B$_2$MnO$_6$Ti (space group R-3) | r2SCAN+U | ω$_{max}$: 1372 1/cm | zone-center wavenumber ν$_{LO}$ of the highest longitudinal mode: 1372 1/cm | average phonon frequency ⟨ω⟩: 532 1/cm | Debye characteristic temperature from the first moment of the phonon spectrum: 1021 K | width of the largest phonon bandgap: 241 1/cm | zero-point energy: 98.9 meV/atom